With r2SCAN+rVV10, we obtain for Pr₂(C₂O₄)₃·6H₂O (space group P2₁/c) an O 2p electron count per atom (filled states) of 4.8 and an oxygen 2p band centre (filled states only, valence band top at zero) of -3.22 eV.
With DFT-r2SCAN, we obtain for La3Rh3Zn (space group Cmcm) a CIE 1976 lightness of 77, an a* of 2, a yellowness (b*) of 2 and a chroma C* of 3.